Calculated properties

Q: What does DFT (r2SCAN) give for Sr4Ir2In3 (space group C2/m)?
A: The minimum iridium–indium bond distance d_min is 2.76 Å and the minimum strontium–iridium bond distance d_min is 3.02 Å.

Q: What does DFT (r2SCAN) give for Hf2FeNiBi2 (space group No. 122)?
A: The root-mean-square displacement of Hf along one axis at 0 K is 0.030 Å, the root-mean-square displacement of Fe along one axis at 0 K is 0.038 Å, the root-mean-square displacement of Ni along one axis at 0 K is 0.040 Å and the root-mean-square displacement of Bi along one axis at 0 K is 0.028 Å.

Task: estimate the DFT (r2SCAN) result for Sc5Mg2Hf (space group No. 139).
Answer: modulus of rigidity (G) 34.2 GPa, E-modulus 85.4 GPa, Poisson ratio 0.25, mass density 3.94 g cm⁻³, K 57.0 GPa and Ranganathan–Ostoja-Starzewski anisotropy index 2.1

Task: estimate the r2SCAN+U result for YNiCoO4 (space group No. 59).
Answer: formation enthalpy -2.14 eV per atom

Task: estimate the hybrid DFT (HSE06) result for Fe3Pd8 (space group No. 12).
Answer: magnetic moment per atom 1.14 μB/atom

Q: What does r2SCAN+rVV10 give for BaSrPdCu (space group R3m) (remark: metallic, and in good metals electrons carry most of the heat)?
A: The Pugh's ratio B/G is 2.59, the longitudinal acoustic velocity is 2.73 km s⁻¹, the transverse acoustic velocity is 1.38 km s⁻¹, the mean acoustic wave velocity is 1.54 km s⁻¹, the Debye characteristic temperature is 142 K and the theoretical minimum κL is 0.29 W m-1 K-1.

Q: What does DFT (r2SCAN) give for Gd2PuO6 (space group P-3m1)?
A: The abs(m_spin) on Gd (SOC) is 6.82 μB, the abs(m_spin) on Pu (SOC) is 1.85 μB and the net μ_spin (SOC) is 15.87 μB per formula unit.

Task: estimate the HISS result for Fe5Ni (space group P4/mmm) (-3% uniaxial strain along [001]) (remark: not the ground state).
Answer: theoretical energy band gap 0.00 eV

Task: estimate the DFT (r2SCAN) result for BiScOsO6 (space group No. 163).
Answer: Sc quadrupolar coupling constant CQ (absolute value) 8.09 MHz, highest Sc NQR frequency 1.73 MHz, oxygen electric field gradient (Vzz) 6.09 ×10²¹ V/m², η of the EFG at O 0.46, O quadrupolar coupling constant CQ (absolute value) 3.77 MHz and highest O NQR frequency 1.09 MHz

Q: What does DFT (r2SCAN) give for CrTa4S8 (space group No. 194) (remark: metallic, and in good metals electrons carry most of the heat)?
A: The Pugh's ratio B/G is 1.25, the longitudinal acoustic velocity is 4.92 km s⁻¹, the transverse acoustic velocity is 3.06 km s⁻¹, the mean acoustic wave velocity is 3.38 km s⁻¹, the Debye characteristic temperature is 384 K and the theoretical minimum κL is 0.90 W m-1 K-1.

Task: estimate the DFT (r2SCAN) result for CuAlSeS (space group No. 9).
Answer: hole effective mass at 15° from the a* axis 0.45 m_0, hole eff. mass (b direction) 1.5 m_0 and hole eff. mass (15° from c) 2.8 m_0

Q: What does DFT (r2SCAN) give for the (1 0 1) AgPtGaO4 surface (space group No. 74) (top layer Ag, then 3 O)?
A: The work function Φ is 6.05 eV.

Task: estimate the DFT (r2SCAN) result for SrAg2In2 (space group No. 62).
Answer: Ag 4d orbital occupancy per atom 9.8, EF-referenced center of mass of the occupied Ag 4d partial DOS -5.10 eV, In 5s orbital occupancy per atom 1.4, EF-referenced center of mass of the occupied In 5s partial DOS -5.45 eV, In 5p orbital occupancy per atom 2.6 and EF-referenced center of mass of the occupied In 5p partial DOS -2.34 eV

Q: What does r2SCAN with spin–orbit coupling give for electrons in SrNb8O14 (space group Pbam) (remark: The undoped crystal's own electrons and holes change the coefficient by 10 μV/K or more up to 10¹⁹ per cm³ at 600 K and up to 10²⁰ at 900 K, and the second set's often at heavier doping and lower temperature too. Those values hang on the gap, and on giving electrons and holes the same relaxation time. r2SCAN usually makes a gap too narrow. HSE06 gives these bands a gap of 0.92 eV)?
A: The thermopower at 300 K for a doping level of 1e+18 cm⁻³ is -593 μV K⁻¹, the thermopower at 300 K for a doping level of 1e+19 cm⁻³ is -402 μV K⁻¹, the thermopower at 300 K for a doping level of 1e+20 cm⁻³ is -206 μV K⁻¹ and the thermopower at 300 K for a doping level of 1e+21 cm⁻³ is -46 μV K⁻¹.

Task: estimate the DFT (r2SCAN) result for the (1 1 0) Os3Ge7 surface (space group No. 229).
Answer: surface energy σ 1.37 J/m²

Task: estimate the DFT (r2SCAN) result for MoFeNiIr (space group No. 119).
Answer: volume 13.0 Å3/atom

Task: estimate the rSCAN result for Pb2ZrTaO6 (space group No. 160).
Answer: volume 13.9 Å3/atom

Task: estimate the r2SCAN+U and HSE06 result for Mn5O8 (space group No. 12).
Answer: position of the strongest infrared absorption band 437 1/cm, integrated molar absorption coefficient of the strongest IR band 2425 km/mol, total intensity of the IR-active modes 11285 km/mol and maximum polar-mode LO frequency ωLO 731 1/cm

Q: What does DFT (r2SCAN) give for SrAg2F8 (space group No. 97)?
A: The magnetic moment per atom is 0.00 μB/atom.

Task: estimate the DFT (r2SCAN) result for La3NiAl3Sn2 (space group No. 189).
Answer: Ni quadrupolar coupling constant CQ (absolute value) 7.35 MHz, highest Ni NQR frequency 3.68 MHz, aluminum electric field gradient (Vzz) 1.47 ×10²¹ V/m², η of the EFG at Al 0.97, Al quadrupolar coupling constant CQ (absolute value) 5.22 MHz and highest Al NQR frequency 1.39 MHz

Task: estimate the MACE-MPA-0 (machine-learned potential) result for In2Al4N3Sb3 (space group No. 156) (remark: doubtful: it relaxed to a cell whose proportions differ from the given one's by over 8%).
Answer: volume 20.7 Å3/atom

Task: estimate the DFT (r2SCAN) result for K2Be2SnF8 (space group R-3m).
Answer: electron band mass 1.50 m_0

Task: estimate the BLYP result for CsBrF2 (space group No. 194) (remark: without LO-TO splitting).
Answer: highest optical phonon frequency at Γ 470 1/cm

Q: What does DFT (r2SCAN) give for the (0 0 1) Bi2Ge2O7 surface (space group No. 12) (top layer a half-occupied layer of Bi, then 3 O, from the bulk band edges)?
A: The E_vac − E_CBM is 1.68 eV.

Q: What does DFT (r2SCAN) give for Zn2GeSiN4 (space group P21)?
A: The max. phonon frequency is 951 1/cm, the frequency of the highest longitudinal optical (LO) mode at the Γ point is 951 1/cm, the average phonon frequency is 457 1/cm, the TD derived from the average phonon frequency is 877 K, the width of the largest phonon bandgap is 11 1/cm and the ZPE is 85.0 meV/atom.

Task: estimate the DFT (r2SCAN) result for MgFeW2N4 (space group No. 11).
Answer: 3d-projected local density of states at the Fermi level per eV per iron atom 0.39, 5d-projected local density of states at the Fermi level per eV per tungsten atom 0.071 and 2p-projected local density of states at the Fermi level per eV per nitrogen atom 0.028

Q: What does DFT (PBEsol) give for Y3Ni4Pb4 (space group No. 71) (remark: without LO-TO splitting)?
A: The highest optical phonon frequency at Γ is 190 1/cm.

Q: What does DFT (r2SCAN) give for ScMg2Zr2 (space group No. 139)?
A: The interband ε2 at 0.5 eV is 55, the interband ε2 at 0.75 eV is 45, the interband ε2 at 1 eV is 41, the interband ε2 at 1.25 eV is 33, the interband ε2 at 1.5 eV is 29 and the interband ε2 at 2 eV is 24.

Q: What does r2SCAN+rVV10 give for CH7F5N6O2S (space group No. 2)?
A: The hole effective mass mh* at 6° from [100] is 33 m_0.

Task: estimate the HSE06 with spin–orbit coupling result for Tl2PbZrSe4 (space group No. 15).
Answer: Seebeck coefficient along the maximum-conductivity direction at zero doping and T = 600 K 124 μV K⁻¹, Seebeck coefficient along the maximum-conductivity direction at zero doping and T = 900 K 121 μV K⁻¹, thermopower S at 600 K (undoped, direction of second-highest electrical conductivity) 29 μV K⁻¹, thermopower S at 900 K (undoped, direction of second-highest electrical conductivity) 39 μV K⁻¹, intrinsic thermopower along the third most conductive direction at 600 K 19 μV K⁻¹ and intrinsic thermopower along the third most conductive direction at 900 K 44 μV K⁻¹

Q: What does hybrid DFT (HSE06) give for a native O interstitial in Ba4Bi2O (space group No. 107) (remark: further charges may be stable)?
A: The ε(0/2−) − Ev is 0.17 eV and the Ec − ε(0/2−) is 0.90 eV.

Task: estimate the DFT (PBEsol) result for CdMgSSe (space group No. 160) (-0.75% biaxial strain in the (0001) plane).
Answer: lowest zone-center optical phonon frequency (negative if imaginary) 30.07 1/cm